{"compound": "NaLi2TlF6", "space_group": "R3, #146", "method": "hybrid DFT (HSE06)", "calculated least direct gap [eV]": 5.15, "calculated band gap with spin-orbit coupling [eV]": 5.08, "calculated least direct gap with spin-orbit coupling [eV]": 5.13}